Calculated properties

Crystal & Symmetry & Theory & Unscreened plasma energy of free electrons [eV] & Lowest plasmon [eV] & Sunlight absorbed by an opaque piece [%] & Daylight through a 10 nm film [%] & Mean interband ε2 from 800 to 2500 nm \\
\hline
cubic AuBaSi & P2$_1$3, no. 198 & DFT (r2SCAN) & 1.66 & 9.24 & 54 & 33 & 24 \\